Computed values

compound	symmetry	theory	result
NbNa3Se4	No. 217	r2SCAN meta-GGA	unit-cell volume 414.9 Å³; number of atoms in the cell 16
Ti2O	Pnnm	r2SCAN meta-GGA	conventional cell volume (Z = 2) 72.24 Å³
AcLaSb2	No. 166	r2SCAN meta-GGA	unit cell volume (hexagonal axes, Z = 3) 448.2 Å³; volume per atom 37.35 Å³
LiYCu2P2	P-3m1	r2SCAN meta-GGA	cell volume (6 atoms) 89.80 Å³